First-principles data

At the Slack's formula on r2SCAN's elastic constants level, RaPo [Fm-3m, no. 225] shows a Slack-model lattice thermal conductivity κ_L at room temperature of 4.3 W m⁻¹ K⁻¹.
According to Slack's formula on r2SCAN+U's elastic constants, Li2VF4 (lithium vanadium fluoride) [Imma, no. 74] has a Slack-model lattice thermal conductivity κ_L at room temperature of 1.88 W m⁻¹ K⁻¹.
According to Slack's formula on r2SCAN+U's elastic constants, MgNiO2 (magnesium nickel oxide) [P4/mmm, no. 123] has a Slack-model lattice thermal conductivity κ_L at room temperature of 58.5 W m⁻¹ K⁻¹.